Task: estimate the PBEsol result for Ru3Rh2Ag (P3m1) (remark: doubtful).
Answer: resistivity from phonons at 300 K (along c) 28.40 μΩ cm